When tetragonal BiCa₂ (space group I4/mmm) is calculated with r²SCAN shifted to the HSE06 gap + SOC, the refractive index n (λ → ∞) is 3.37, the high-frequency dielectric constant is 11.4, the n(589 nm) is 3.38, the optical birefringence (λ → ∞) is 0.262, the birefringence at 589 nm is 0.838 and the direct absorption onset at α = 1 μm⁻¹ is 0.71 eV.
When monoclinic CaGe₂O₇V (space group C2) is calculated with r²SCAN+U shifted to the HSE06 gap, the refractive index n (λ → ∞) is 1.92, the high-frequency dielectric constant is 3.70, the n(589 nm) is 1.98, the optical birefringence (λ → ∞) is 0.075, the birefringence at 589 nm is 0.090 and the reciprocal dispersive power is 21.
We ran r²SCAN+rVV10 shifted to the HSE06 gap on monoclinic B₂BiF₁₀H (space group P2₁/m) and found that its refractive index n (λ → ∞) is 1.50, its high-frequency dielectric constant is 2.24, its n(589 nm) is 1.51, its optical birefringence (λ → ∞) is 0.011, its birefringence at 589 nm is 0.012 and its reciprocal dispersive power is 65.
We ran r²SCAN+U shifted to the HSE06 gap on tetragonal Nd₂NiO₄ (space group P4₂/ncm) and found that its refractive index n (λ → ∞) is 2.12, its high-frequency dielectric constant is 4.48, its n(589 nm) is 2.16, its optical birefringence (λ → ∞) is 0.067, its birefringence at 589 nm is 0.069 and its reciprocal dispersive power is 33.
We ran r²SCAN+rVV10 shifted to the HSE06 gap on monoclinic C₈H₇N₃OS (space group P2₁/c) and found that its refractive index n (λ → ∞) is 1.94, its high-frequency dielectric constant is 3.78, its n(589 nm) is 2.06, its optical birefringence (λ → ∞) is 0.265, its birefringence at 589 nm is 0.313 and its reciprocal dispersive power is 9.0.
When GdRuO3 (space group Pnma) is calculated with r²SCAN shifted to the HSE06 gap, the refractive index n (λ → ∞) is 2.97, the high-frequency dielectric constant is 8.83, the n(589 nm) is 3.50, the optical birefringence (λ → ∞) is 0.175, the birefringence at 589 nm is 0.485 and the direct absorption onset at α = 1 μm⁻¹ is 1.79 eV.
When cubic O₄Sc₂Sr (space group Fd-3m) is calculated with r²SCAN shifted to the HSE06 gap, the refractive index n (λ → ∞) is 1.89, the high-frequency dielectric constant is 3.58, the n(589 nm) is 1.93, the reciprocal dispersive power is 39, the direct absorption onset at α = 1 μm⁻¹ is 5.80 eV and the calculated absorption onset energy minus bandgap is 0.49 eV.
When trigonal Br₄Cl₃Cr₃S (space group P3m1) is calculated with r²SCAN+U+rVV10 shifted to the HSE06 gap, the refractive index n (λ → ∞) is 2.22, the high-frequency dielectric constant is 4.91, the n(589 nm) is 2.37, the optical birefringence (λ → ∞) is 0.131, the birefringence at 589 nm is 0.176 and the reciprocal dispersive power is 8.3.
When CrSnSbO6 (space group P42nm) is calculated with r²SCAN+U shifted to the HSE06 gap, the refractive index n (λ → ∞) is 2.00, the high-frequency dielectric constant is 4.01, the n(589 nm) is 2.04, the optical birefringence (λ → ∞) is 0.115, the birefringence at 589 nm is 0.120 and the reciprocal dispersive power is 35.
We ran r²SCAN shifted to the HSE06 gap on monoclinic F₄Np (space group C2/c) and found that its refractive index n (λ → ∞) is 1.62, its high-frequency dielectric constant is 2.61, its n(589 nm) is 1.64, its optical birefringence (λ → ∞) is 0.048, its birefringence at 589 nm is 0.050 and its reciprocal dispersive power is 39.
We ran r²SCAN shifted to the HSE06 gap on paracostibite CoSSb and found that its refractive index n (λ → ∞) is 4.29, its high-frequency dielectric constant is 18.4, its n(589 nm) is 5.59, its optical birefringence (λ → ∞) is 0.360, its birefringence at 589 nm is 0.632 and its direct absorption onset at α = 1 μm⁻¹ is 1.24 eV.
When rhombohedral AgCrTe₂ (space group R3m) is calculated with r²SCAN+rVV10 shifted to the HSE06 gap, the refractive index n (λ → ∞) is 3.66, the high-frequency dielectric constant is 13.4, the n(589 nm) is 3.94, the optical birefringence (λ → ∞) is 0.070, the birefringence at 589 nm is 0.480 and the direct absorption onset at α = 1 μm⁻¹ is 1.17 eV.
We ran r²SCAN+rVV10 shifted to the HSE06 gap on orthorhombic Br₂Cl₂PtTl₂ (space group Pmm2) and found that its refractive index n (λ → ∞) is 2.06, its high-frequency dielectric constant is 4.25, its n(589 nm) is 2.13, its optical birefringence (λ → ∞) is 0.119, its birefringence at 589 nm is 0.131 and its direct absorption onset at α = 1 μm⁻¹ is 4.27 eV.
When monoclinic AcAsCrO₆ (space group C2) is calculated with r²SCAN+U shifted to the HSE06 gap, the refractive index n (λ → ∞) is 2.02, the high-frequency dielectric constant is 4.06, the n(589 nm) is 2.08, the optical birefringence (λ → ∞) is 0.133, the birefringence at 589 nm is 0.161 and the reciprocal dispersive power is 18.
When Ga2AsS4 (space group P4/nnc) is calculated with r²SCAN shifted to the HSE06 gap, the refractive index n (λ → ∞) is 2.70, the high-frequency dielectric constant is 7.31, the n(589 nm) is 2.95, the optical birefringence (λ → ∞) is 0.241, the birefringence at 589 nm is 0.355 and the reciprocal dispersive power is 7.8.
When Cs3KS4 (space group Immm) is calculated with r²SCAN+rVV10 shifted to the HSE06 gap, the refractive index n (λ → ∞) is 1.83, the high-frequency dielectric constant is 3.36, the n(589 nm) is 1.90, the optical birefringence (λ → ∞) is 0.193, the birefringence at 589 nm is 0.221 and the direct absorption onset at α = 1 μm⁻¹ is 2.80 eV.
When monoclinic As₂BaCuO₇ (space group P2₁/c) is calculated with r²SCAN shifted to the HSE06 gap, the refractive index n (λ → ∞) is 1.73, the high-frequency dielectric constant is 3.00, the n(589 nm) is 1.75, the optical birefringence (λ → ∞) is 0.038, the birefringence at 589 nm is 0.044 and the reciprocal dispersive power is 47.
We ran r²SCAN shifted to the HSE06 gap + SOC on monoclinic Cl₄LiPbTl (space group P2₁/m) and found that its refractive index n (λ → ∞) is 2.04, its high-frequency dielectric constant is 4.18, its n(589 nm) is 2.13, its optical birefringence (λ → ∞) is 0.112, its birefringence at 589 nm is 0.125 and its reciprocal dispersive power is 17.
We ran r²SCAN+rVV10 shifted to the HSE06 gap on monoclinic C₅H₈AgBrN₂ (space group C2/m) and found that its refractive index n (λ → ∞) is 1.82, its high-frequency dielectric constant is 3.31, its n(589 nm) is 1.87, its optical birefringence (λ → ∞) is 0.122, its birefringence at 589 nm is 0.106 and its reciprocal dispersive power is 21.
We ran r²SCAN shifted to the HSE06 gap + SOC on Pb2In(PO4)(P2O7) (space group P21/c) and found that its refractive index n (λ → ∞) is 1.83, its high-frequency dielectric constant is 3.36, its n(589 nm) is 1.86, its optical birefringence (λ → ∞) is 0.024, its birefringence at 589 nm is 0.025 and its reciprocal dispersive power is 38.
When tetragonal CuF₅Rb₃ (space group P4/mbm) is calculated with r²SCAN shifted to the HSE06 gap, the refractive index n (λ → ∞) is 1.45, the high-frequency dielectric constant is 2.09, the n(589 nm) is 1.45, the optical birefringence (λ → ∞) is 0.008, the birefringence at 589 nm is 0.009 and the reciprocal dispersive power is 81.
We ran r²SCAN+U+rVV10 shifted to the HSE06 gap on Ni(H2PO4)2·2H2O (space group P21/c) and found that its refractive index n (λ → ∞) is 1.58, its high-frequency dielectric constant is 2.50, its n(589 nm) is 1.59, its optical birefringence (λ → ∞) is 0.048, its birefringence at 589 nm is 0.050 and its reciprocal dispersive power is 79.
We ran r²SCAN+rVV10 shifted to the HSE06 gap on triclinic Cl₈Cu₂NaTe (space group P-1) and found that its refractive index n (λ → ∞) is 2.43, its high-frequency dielectric constant is 5.93, its n(589 nm) is 2.10, its optical birefringence (λ → ∞) is 0.755, its birefringence at 589 nm is 0.266 and its direct absorption onset at α = 1 μm⁻¹ is 0.87 eV.
We ran r²SCAN shifted to the HSE06 gap on CoMo2S4 (space group C2/c) and found that its refractive index n (λ → ∞) is 4.20, its high-frequency dielectric constant is 17.7, its n(589 nm) is 4.13, its optical birefringence (λ → ∞) is 0.935, its birefringence at 589 nm is 2.120 and its direct absorption onset at α = 1 μm⁻¹ is 1.02 eV.